First-principles data

1. MnGaGe [P4/nmm], -2.4% biaxial strain in the (100) plane: r2SCAN density of states within about 0.2 eV of the Fermi level 0.494 states/eV per atom, spin polarisation near the Fermi level -17.25 %, largest spin moment on one atom 3.112 μB, energy relative to the unstrained cell 8.984 meV/atom, mean in-plane stress, positive in tension -4.170 GPa; vs experiment: unstrained MnGaGe (Cu2Sb type, P4/nmm): ordered moment = 1.66 μB (for Mn, M(I) site)
2. monoclinic ZrO2 [P21/c], Zn substituting for Zr, 1 in 8: r2SCAN+rVV10 net spin moment of the cell 2 μB, largest spin moment on one atom 0.727 μB
3. triclinic C16H32Cl2Ga2N2O2 [P-1]: r2SCAN+rVV10 field gradient Vzz (Cl) 11.3 ×10²¹ V/m², field gradient's asymmetry (Cl) 0.15, quadrupole coupling size (Cl) 22.4 MHz, highest NQR line (Cl) 11.2 MHz
4. rhombohedral Tl3LaS3 [R-3]: r2SCAN+rVV10 density 6.51 g/cm³, energy above competing phases 39 meV/atom, cohesive energy 4.05 eV/atom